* trigonal Al4V2O9 (P-3c1): r²SCAN+U+rVV10 net magnetic moment μ 0.00 μB per atom
* CuGa5Te8 (C2): HSE06 hybrid DFT calculated direct band gap 0.83 eV, calculated Eg (with SOC) 0.62 eV, calculated smallest same-k valence-to-conduction gap with SOC 0.62 eV
* monoclinic Ca2FeAl2Si3O13 (P2_1/m): r²SCAN+U average Bader volume per Ca atom 11.9 Å³, average Bader volume per Fe atom 8.0 Å³, average Bader volume per Al atom 3.1 Å³, average Bader volume per Si atom 2.8 Å³, average Bader volume per O atom 14.2 Å³
* cubic CaSc2O4 (Fd-3m), Li_{Ca}: DD-RSH-CAM (remark: further charges may be stable) transition level ε(+/0) measured down from the CBM 6.04 eV, transition level ε(0/-) measured from the VBM 2.11 eV, transition level ε(0/-) measured down from the CBM 5.28 eV
* tetragonal AlPO4 (P4/m): HSE06 hybrid DFT calculated direct band gap 6.23 eV
* quadruple perovskite CeCu3Mn4O12: r²SCAN+U highest O NQR frequency 1.10 MHz
* CrFe2Co (P4/mmm): r2SCAN meta-GGA interband ε2 averaged over 800–2500 nm 24
* orthorhombic MgY2O4 (Cmce): DD-RSH-CAM calculated energy band gap 6.94 eV